DFT results

Calculations on cubic LAO (Pm-3m) with PBEsol yield a unit cell volume of 53.46 Å³ and a number of atoms in the cell of 5.
Calculations on rock-salt potassium chloride with LDA yield a unit cell volume (8 atoms) of 222.4 Å³.
With r²SCAN, we obtain for HfSc$_{3}$Li$_{3}$S$_{8}$ (R-3m) a unit cell volume (hexagonal axes, 45 atoms) of 863.1 Å³ and a volume per atom of 19.18 Å³.
Calculations on Zn$_{2}$Ba (P6/mmm) with HSE06 yield a unit cell volume (3 atoms) of 88.65 Å³.
Calculations on Bi2Se3 (P21/m) with PBEsol yield a unit cell volume of 302.8 Å³ and a number of formula units Z of 2.
With PBEsol, we obtain for NiMoW$_{2}$ (Fm-3m) a unit cell volume of 230.3 Å³, a number of atoms in the cell of 16 and a volume per atom of 14.39 Å³.
With rVV10, we obtain for Zn$_{2}$OCl$_{2}$ (P-3m1) a unit cell volume of 82.13 Å³ and a number of formula units Z of 1.
With r2SCAN+D3, we obtain for HgBaSe$_{2}$ (Pmc2$_{1}$) a unit cell volume (Z = 4) of 497.8 Å³.